Simulation summary

| compound | functional | remark | theoretical insulator gap [eV] |
|---|---|---|---|
| GaN/a-Al0.8Ga0.2O1.09N0.27 interface | dielectric-dependent PBE0 | a learned potential made the glass | 5.20 |
| 4H-SiC/a-B0.9Si0.1O1.55 interface | dielectric-dependent PBE0 | a learned potential made the glass | 10.652 |
| GaN/a-Er0.6Nb0.4O1.9 interface | dielectric-dependent PBE0 | a learned potential made the glass; 4f levels left out | 5.370 |
| Si/a-Ta0.6La0.4O1.8N0.2 interface | dielectric-dependent PBE0 | a learned potential made the glass; this method failed its lab check | 5.011 |